Simulation summary

- BiZn2VO6 in P-1, Bi vacancy: r2SCAN with HSE06 band edges PL FWHM (300 K, electron capture, initial charge -2) 0.61 eV
- NaAgGeF6 in P21/c: HSE06 volume 14.6 Å3/atom
- Cu6FeSnS8 in F-43m: r2SCAN ⟨q_Bader⟩(Cu) 0.62 e, ⟨q_Bader⟩(Fe) 1.18 e, ⟨q_Bader⟩(Sn) 1.55 e, ⟨q_Bader⟩(S) -0.81 e
- C12H12Cu2N2O10 in P-1: r2SCAN+rVV10 energy above hull (E_hull) 154 meV/atom, cohesive energy 4.99 eV/atom, calculated density 2.35 g/cm3
- AlMg3Sr2 in P63/mmc: r2SCAN net magnetization 0.00 μB per atom
- ErYO2Se in P3m1: r2SCAN shifted to the HSE06 gap (remark: 4f levels left out) photon energy at which the direct absorption coefficient reaches 1 μm⁻¹ 4.10 eV, calculated E_onset − Eg 0.93 eV, photon energy at which the direct absorption coefficient reaches 10 μm⁻¹ 4.85 eV, absorption coefficient at 589 nm from direct transitions 0.00 per μm, photovoltaic efficiency limit of a 0.5 μm film from direct optical transitions 0.2 %
- SnLa2Si2 in P4/mbm: r2SCAN small-sphere absorption in water over the 400–700 nm range 14 μm²/μm³, small-sphere absorption in water over the 700–1350 nm range 5.4 μm²/μm³
- HfGeTe, (100) film, about 10 Å thick, with tin in place of the outermost germanium: r2SCAN electron work function 4.32 eV
- BaGe2O5 in Cmce: HSE06 calculated VBM–CBM gap 3.98 eV
- I4/mcm V5Si3(101)/4H SiC(10-10) interface: r2SCAN+rVV10 with HSE06 band edges (remark: this method failed a lab check: a barrier's change between two metals on one substrate) n-type Schottky barrier height 1.56 eV, p-type Schottky barrier height 1.58 eV
- ZrAlCuSiN4 in Pc, C incorporated on the N sublattice (C(N)): r2SCAN, against HSE06's band edges defect acceptor level above the valence band edge 1.17 eV, trap depth of the deepest defect level, relative to the nearest band edge 1.17 eV
- Pd: r2SCAN bulk elastic modulus 185 GPa; vs experiment: bulk modulus = 187 GPa (fcc, 298 K, annealed)